Simulation summary

## orthorhombic Ga₃NPAs (010) [Imm2, No. 44], 3.7 Å film
DFT (PBEsol) results
surface IP: 4.7 eV

## tetragonal Na₂MgSnTe₄ (110) [I4̄2m, No. 121]
r²SCAN+rVV10 results
surface IP: 4.3 eV